crystal; symmetry; system; method; remark; result
Cu2Sb-type MnAlGe; P4/nmm; double counting: fixed, bands: r2scan, kelvin: 600; r²SCAN+DMFT at 600 K with a fixed double counting; -; magnetic ions' share of the states at the poorer edge of the gap by DMFT, taken as 0 if there is no gap or a wide band sets it 0.00 %
Ba3As14; P21/c; -; HSE06; -; "computed least direct gap 1.81 eV; computed band gap with spin-orbit coupling 1.76 eV"
HfZr2NbO; P4/mmm; -; r2SCAN; -; states at the Fermi level 0.55 per eV per atom
LuAt₃; Cmcm; -; r²SCAN+D3(BJ); -; computed band gap 2.16 eV
Na₃CuTa₄O₁₂; P4₂/nmc; (001) face; r2SCAN; -; surface energy 1.85 J/m²
Chevrel-phase SrMo₆S₈; -; -; r2SCAN; -; "electrons per atom (filled shells, Mo 4d) 5.1; band centre from the Fermi level (filled shells, Mo 4d) -2.66 eV; electrons per atom (filled shells, S 3p) 4.6; band centre from the Fermi level (filled shells, S 3p) -3.74 eV"
Sc5SeS4; R-3m; -; r2SCAN; -; "states at the Fermi level per eV per atom of its element (Sc 3d) 1.01; states at the Fermi level per eV per atom of its element (Se 4p) 0.077; states at the Fermi level per eV per atom of its element (S 3p) 0.071"
Ag₂MnBr₅; Cm; -; HSE06; -; computed band gap 0.00 eV
palladium(II) selenite; C2/m; nitrogen-on-oxygen substitution (N_O), site 4i at 0.11 0 0.87, in equilibrium with the phases into which the crystal would decompose; r²SCAN+rVV10 with HSE06 band edges; -; "formation energy with Fermi level at valence band top (charge 0) 2.62 eV; formation energy with Fermi level at valence band top (charge -1) 4.42 eV"
Pu₄Cl₅F₄; I4/m; -; r²SCAN+U; -; volume 19.9 Å³ per atom
GdPdSbO₆; P312; -; r²SCAN shifted to the HSE06 gap; -; "refractive index at long wavelengths 2.19; electronic permittivity 4.81; refractive index at 589 nm 2.28; birefringence at long wavelengths 0.141; birefringence at 589 nm 0.167; Abbe number 18"
Hf2RhGe2; P4/mbm; -; r2SCAN; -; formation energy -0.81 eV per atom
CeSmN₂; R3̄m; -; PBEsol; 4f moments left out; net magnetic moment 0.00 μB per atom
SrNd₂O₄; Pnma; -; r2SCAN; 4f levels left out; computed band gap 3.77 eV
chalcopyrite zinc tin nitride; -; at 600 K; r2SCAN; -; "median free path (heat carriers) 76 nm; median speed (heat carriers) 3.4 km/s; median lifetime (heat carriers) 20 ps"
cubic perovskite CsYbF₃; Pm3̄m; n-type carriers; HSE06 with spin–orbit coupling; -; "Seebeck coefficient at 900 K (doping 1e+18 per cm³) -516 μV/K; Seebeck coefficient at 900 K (doping 1e+19 per cm³) -333 μV/K; Seebeck coefficient at 900 K (doping 1e+20 per cm³) -151 μV/K"
Ca₅Ag₂Al; I4/mcm; -; r2SCAN; -; volume 29.9 Å³ per atom
In₄BiTe₂; C2/m; -; r²SCAN+rVV10; -; "plasma frequency 3.63 eV; rms Fermi velocity 7.16 ×10⁵ m/s; resistivity times mean free path 28.3 ×10⁻¹⁶ Ω m²; lowest plasma frequency 2.22 eV; highest plasma frequency 4.23 eV; resistivity times mean free path along best axis 21.6 ×10⁻¹⁶ Ω m²"
Fm3̄m Au(111)/I4̄2m Cu₂HgGeS₄(110) interface; -; -; r²SCAN+rVV10; this method failed a lab check: work of separation; work of separation 1.09 J/m²
Sr₅Pt₂Ag₂; Cmce; -; r2SCAN; -; computed band gap 0.00 eV
Cu₂BeSiTe₄; I4̄2m; (102) face; r2SCAN; -; surface energy 0.40 J/m²
Ca2Rh2Bi; C2/c; -; r2SCAN; -; "interband ε2 (0.5 eV) 51; interband ε2 (0.75 eV) 29; interband ε2 (1 eV) 25; interband ε2 (1.25 eV) 24; interband ε2 (1.5 eV) 26; interband ε2 (2 eV) 15"
ammonium heptafluoroprotactinate(V); P2₁/c; -; HSE06; -; "computed least direct gap 6.35 eV; computed band gap with spin-orbit coupling 5.98 eV; computed least direct gap with spin-orbit coupling 5.98 eV"
Bi₃ScS₆; P2₁/m; -; HSE06 with spin–orbit coupling; -; "undoped Seebeck coefficient (600 K) -260 μV/K; undoped Seebeck coefficient (900 K) -173 μV/K"
La₂Rh₃AuSn₄; P4̄m2; Mössbauer signal from 119Sn nuclei; r2SCAN; -; mean isomer shift against CaSnO3 or SnO2 1.68 mm/s
P3̄m1 PdTe₂(0001)/I4₁/amd TiO₂(101) interface; -; -; r²SCAN+rVV10; -; "shortest distance across 2.99 Å; interface dipole -0.40 eV"
Li₃ZrCl₇; Cm; -; r²SCAN+rVV10; -; "electron density of states mass 5.1 m_e; effective density of conduction states at 300 K 2.9e+20 per cm³; distance to the next conduction band 0.00 eV; hole mass 4.0 m_e; hole density of states mass 7.8 m_e; effective density of valence states at 300 K 5.5e+20 per cm³"
Zr₂NbZn₆; P6/mmm; -; r2SCAN; -; "mean Bader charge (Zr) 1.34 e; mean Bader charge (Nb) 0.89 e; mean Bader charge (Zn) -0.60 e"
ZnSb2F12; P-1; electrons; HSE06 with spin–orbit coupling; -; "Seebeck coefficient at 300 K (doping 1e+18 per cm³) -442 μV/K; Seebeck coefficient at 300 K (doping 1e+19 per cm³) -248 μV/K; Seebeck coefficient at 300 K (doping 1e+20 per cm³) -89 μV/K; Seebeck coefficient at 300 K (doping 1e+21 per cm³) -19 μV/K"
Y₆PtSe₅; C2/m; -; r2SCAN; -; volume 24.5 Å³ per atom
Ag₄BiF₈; R3̄m; -; r2SCAN; -; states at Fermi level with spin-orbit coupling 0.42 per eV per atom
Rb2KVCl6; C2/m; -; HSE06; -; sizes of the largest moments within atomic spheres (V) 1.75 μB